{"formula": "Au3AsS3", "sg": "R3c", "xc": "r2SCAN meta-GGA", "volume of the unit cell (hexagonal axes) [Å³]": 932.8, "number of formula units Z": 6}
{"formula": "Ba2MgSO6", "sg": "Fm-3m", "xc": "PET-MAD-S 1.6+D3(BJ) (machine-learned potential)", "volume of the unit cell [Å³]": 469.7, "number of formula units Z": 4}
{"formula": "YAgSi", "sg": "P63mc", "xc": "GGA-PBEsol", "volume of the unit cell (6 atoms) [Å³]": 118.6}
{"formula": "neodymium tetraboride (NdB4)", "sg": "P4/mbm", "xc": "optB86b-vdW", "volume of the unit cell (20 atoms) [Å³]": 214.6, "volume per atom [Å³]": 10.73}
{"formula": "silver thioaluminate (AgAlS2)", "sg": "P3m1", "xc": "GGA-PBE", "volume of the unit cell [Å³]": 74.76, "number of atoms in the cell": 4}
{"formula": "PtNi2", "sg": "I4/mmm", "xc": "SevenNet-l3i5 (machine-learned potential)", "volume of the unit cell (6 atoms) [Å³]": 76.31}
{"formula": "VCrO3", "sg": "R32", "xc": "GGA-PBE", "remark": "not the ground state", "volume of the unit cell (hexagonal axes, 30 atoms) [Å³]": 298.0}
{"formula": "sodium lanthanum disulfide (NaLaS2)", "sg": "R-3m", "xc": "r²SCAN+rVV10", "volume of the unit cell (hexagonal axes) [Å³]": 920.5, "number of formula units Z": 9}
{"formula": "aluminate sodalite Ca4Al6O12S", "xc": "r2SCAN meta-GGA", "volume of the unit cell [Å³]": 734.2, "number of formula units Z": 2}
{"formula": "ordered CaSe0.5Te0.5", "sg": "R-3m", "xc": "r2SCAN meta-GGA", "volume of the unit cell (hexagonal axes) [Å³]": 350.2, "number of atoms in the cell": 12}
{"formula": "CdNi2Si2", "sg": "I4/mmm", "xc": "GGA-PBEsol", "volume of the unit cell (10 atoms) [Å³]": 141.8}
{"formula": "Cu2PSe4", "sg": "I-42m", "xc": "SevenNet-l3i5 (machine-learned potential)", "volume of the unit cell [Å³]": 332.0, "number of formula units Z": 2}
{"formula": "Mg2PdPtH8", "sg": "C2/m", "xc": "GGA-PBEsol", "volume of the unit cell (Z = 2) [Å³]": 212.8}
{"formula": "NbPt2", "sg": "Immm", "xc": "GGA-PBE", "volume of the unit cell (Z = 2) [Å³]": 96.60, "volume per atom [Å³]": 16.10}
{"formula": "AgCdSb", "sg": "F-43m", "xc": "r²SCAN+rVV10", "volume of the unit cell (12 atoms) [Å³]": 284.6}
{"formula": "Sc2Mo2C3", "sg": "P-1", "xc": "r2SCAN meta-GGA", "volume of the unit cell (Z = 1) [Å³]": 91.03, "volume per atom [Å³]": 13.00}
{"formula": "tolbachite (copper dichloride)", "xc": "vdW-DF-cx", "volume of the unit cell [Å³]": 129.1, "number of formula units Z": 2}
{"formula": "Mo", "sg": "Im-3m", "xc": "LAK", "volume of the unit cell (2 atoms) [Å³]": 32.64, "volume per atom [Å³]": 16.32}
{"formula": "Pd3Cu", "sg": "I4/mmm", "xc": "EAM (force field)", "volume of the unit cell [Å³]": 112.9, "number of atoms in the cell": 8}
{"formula": "LiTlZn2S4", "sg": "I-4", "xc": "r²SCAN+rVV10", "volume of the unit cell (16 atoms) [Å³]": 338.1}
{"formula": "Au2As", "sg": "Fm-3m", "xc": "MACE-MPA-0 (machine-learned potential)", "volume of the unit cell (12 atoms) [Å³]": 248.8, "volume per atom [Å³]": 20.74}
{"formula": "ordered InP0.5Sb0.5", "sg": "P3m1", "xc": "optB88-vdW", "volume of the unit cell (4 atoms) [Å³]": 126.9, "volume per atom [Å³]": 31.73}
{"formula": "SnGeO", "sg": "Cmcm", "xc": "r²SCAN+rVV10", "volume of the unit cell (Z = 4) [Å³]": 224.4}
{"formula": "CeNiMg", "sg": "P-62m", "xc": "HSE06 hybrid DFT", "volume of the unit cell (Z = 3) [Å³]": 178.3, "volume per atom [Å³]": 19.81}